Calculated properties

| compound | space group | method | result |
|---|---|---|---|
| ordered K1.5Na0.5SO3 | No. 164 | r2SCAN | E_above_hull 81 meV/atom; energy of cohesion 4.08 eV/atom; mass per unit volume 2.57 g/cm³ |
| Ba2LaRu3O12 | C2/m | r2SCAN | E_above_hull 62 meV/atom; energy of cohesion 5.30 eV/atom; mass per unit volume 6.13 g/cm³ |
| ScCmCl6 | No. 5 | r2SCAN+rVV10 | E_above_hull 58 meV/atom; energy of cohesion 4.54 eV/atom; mass per unit volume 3.66 g/cm³; total moment μ_tot 7 μB per formula unit; energy of formation including the spin-orbit interaction -2.502 eV/atom |
| Rb3(SO4)F | No. 140 | r2SCAN | E_above_hull 0.0 meV/atom; energy of cohesion 4.17 eV/atom; mass per unit volume 3.79 g/cm³ |
| C12H26Cl2N2O2 | No. 2 | r2SCAN+rVV10 | E_above_hull 115 meV/atom; energy of cohesion 4.22 eV/atom; mass per unit volume 1.41 g/cm³ |
| C10H7ClN2 | No. 14 | r2SCAN+rVV10 | E_above_hull 293 meV/atom; energy of cohesion 5.21 eV/atom; mass per unit volume 1.47 g/cm³ |
| K3Cu3Ta2Se8 | No. 15 | r2SCAN+rVV10 | E_above_hull 0.0 meV/atom; energy of cohesion 4.30 eV/atom; mass per unit volume 5.02 g/cm³; energy of formation including the spin-orbit interaction -0.960 eV/atom |
| Rb2CaNiF6 | No. 225 | r2SCAN+U | E_above_hull 0.0 meV/atom; mass per unit volume 4.15 g/cm³ |